{"formula": "LuTaO4", "sg": "P2/c", "xc": "G₀W₀@r2SCAN", "computed E_g,dir − E_g (G0W0, no excitonic effects) [eV]": 0.18}